Calculated properties

r2SCAN run on HfGeO4 [I41/a] finished: unit cell volume (24 atoms) = 247.9 Å³
vdW-DF2 run on OZr₂ [P3̄m1] finished: volume of the conventional unit cell = 51.33 Å³, number of atoms in the cell = 3
SevenNet-l3i5 (machine-learned potential) run on AuRuZnZr [Pmmm] finished: volume of the unit cell (Z = 1) = 67.66 Å³
r2SCAN run on FePt₂Rh₈ [C2/m] finished: cell volume = 306.2 Å³, number of atoms in the cell = 22, volume per atom = 13.92 Å³
AM05 run on La₃Si₂ [P4/mbm] finished: unit-cell volume = 267.8 Å³, number of atoms in the cell = 10, volume per atom = 26.78 Å³
r2SCAN0 run on AsBa₂KO₁₂Rb₂W₂ [P1̄] finished: unit cell volume (Z = 2) = 819.6 Å³
PBEsol run on face-centered cubic potassium finished: unit-cell volume (4 atoms) = 244.7 Å³
PBEsol run on S₄SnZr [P4̄m2] finished: unit-cell volume = 127.8 Å³, number of formula units Z = 1